- La16CuSi11 (P-4): r2SCAN volume of the unit cell (28 atoms) 810.0 Å³
- CuMn(CO3)2 (P-1): r2SCAN+U volume of the unit cell (10 atoms) 98.50 Å³